Simulation summary

r2SCAN predicts that Zn2AgI5 [P1, No. 1] (under an applied pressure of 3 GPa) has a theoretical density of 5.700 g cm⁻³, a mean nearest-neighbor separation of 2.590 angstrom, a shortest I–neighbor distance in the first coordination shell of 2.527 angstrom, a longest I bond length in the first coordination shell of 3.478 angstrom and a ΔV/V0 of -17.18 %.
r2SCAN+rVV10 gives the (100) facet of LaSbS [P4/nmm, No. 129] (LaSbS termination above LaSbS) a mean in-plane tensile surface stress of -0.1 N/m.
r2SCAN predicts that the (001) facet of NiBi2O6 [P4_2/mnm, No. 136] (half a plane of NiO2 termination above BiO2) has a workfunction of 6.9 eV.
PBEsol gives 9R-BaGeO3 a bulk modulus K of 123 GPa.
r2SCAN predicts that AuCu2Pd [Fm-3m, No. 225] has a calculated energy band gap of 0.0 eV.
r2SCAN predicts that GaPdSc2 [P4/mmm, No. 123] has an avg. Bader charge (Sc) of 1.51 e, an avg. Bader charge (Pd) of -1.69 e and an avg. Bader charge (Ga) of -1.34 e.
r2SCAN gives RhCoHf2 [P4/mmm, No. 123] a ρλ product along the least favorable axis of 12.9 ×10⁻¹⁶ Ω m² and a transport spin polarization of 30 %.
r2SCAN gives BaNb2F12 [P1] (remark: signs depend on the cell's orientation) an electronic contribution to the electro-optic coefficient r22 of 0.21 pm/V, an electronic contribution to the electro-optic coefficient r12 of -0.08 pm/V, an electronic contribution to the electro-optic coefficient r61 of -0.08 pm/V, an electronic contribution to the electro-optic coefficient r53 of -0.08 pm/V, an electronic contribution to the electro-optic coefficient r42 of -0.14 pm/V and an electronic contribution to the electro-optic coefficient r51 of -0.06 pm/V.
In experiments on CuSrO2 (phase not stated), the optical gap is 1.8 eV. HSE06 gives infinite-layer CuSrO2 a calculated energy band gap of 2.1 eV.
RPBE gives the (112) facet of GaZn3Ti4 [Pmmm, No. 47] (slab: large) a ΔE_OH* (RPBE) of -1.76 eV.
HSE06 gives the InGaP2(112) [zincblende (110)]/ZnSnP2(110) interface, fit 3 (remark: not checked against measurements) a valence band offset (InGaP2 relative to ZnSnP2) of -0.04 eV and a conduction band offset (InGaP2 relative to ZnSnP2) of 0.04 eV.
r2SCAN predicts that the (11-28) facet of MoScC2 [P6_3/mmc, No. 194] has a surface energy γ of 2.2 J m⁻².
r2SCAN gives GaTi3C [Cmcm, No. 63] (remark: metallic, and in good metals electrons carry most of the heat) a ratio of bulk to shear moduli (K/G) of 1.37, a longitudinal sound velocity vL of 7.63 km/s, a transverse sound velocity of 4.64 km/s, a mean acoustic wave velocity of 5.13 km/s, a θ_Debye of 633 K and a κ_min of 1.6 W/m-K.
r2SCAN+U gives VRhO4 [P2_12_12, No. 18] (spin polarization neglected) a ΔHf of -1.7 eV per atom.
r2SCAN predicts that SnGa2Pd5 [I4/mcm, No. 140] has a volume-normalized absorption cross section of a small nanosphere in water (400–700 nm) of 20 μm²/μm³ and a volume-normalized absorption cross section of a small nanosphere in water (700–1350 nm) of 7.1 μm²/μm³.
r2SCAN gives Y2PS [P4/mmm, No. 123] a shear modulus of elasticity of 65.2 GPa, an E-modulus of 159 GPa, a Poisson's ratio of 0.22, a theoretical density of 4.55 g cm⁻³, a bulk modulus of 95.9 GPa and a universal anisotropy factor AU of 0.68.
r2SCAN gives ordered ReAl0.5Ga0.5Si [P2_1/m, No. 11] (2/2 SL) (remark: doubtful) an average electron effective mass of 0.51 m0.
r2SCAN+rVV10 gives the (-111) surface of C14H20CoCuN4O12 [P-1] (ending in H over H and O, from the bulk band edges) an E_vac − E_CBM of 3.5 eV.
r2SCAN+rVV10 gives amorphous 59In2O3–22Ga2O3–19Al2O3 (mol%) (remark: a learned potential made the glass) a Cahill-Pohl minimum thermal conductivity at 300 K of 0.96 W/m-K, a high-temperature limit of the Cahill-Pohl minimum thermal conductivity of 1.1 W/m-K, a compressional wave velocity of 5.21 km/s and a vT of 2.68 km/s.
r2SCAN with HSE06 band edges predicts that cerium replacing zirconium in polar orthorhombic ZrO2 (remark: further charges may be stable) has an acceptor ionization energy (-1/0) of 3.68 eV and a (-1/0) thermodynamic transition level below the conduction band edge of 1.81 eV.
r2SCAN gives Cr2FeIr [Pmmm] a cell volume per atom of 13 Å^3/atom.
r2SCAN gives OsCs2H7 [C2/c, No. 15] an electron effective mass at 13° from the a axis of 9.0 m0, an electron effective mass me* at 13° from the (001) normal of 21 m0 and an electron effective mass along b of 44 m0.
r2SCAN+rVV10 with HSE06 band edges predicts that the cubic CdS(100)/Mg3NF3(100) interface has a valence band offset (CdS relative to Mg3NF3) of 0.579 eV and a conduction band offset (CdS relative to Mg3NF3) of -2.79 eV.
r2SCAN+D3(BJ)-ATM gives TaIrCu [Cmcm] a ΔHf of -0.4 eV per atom.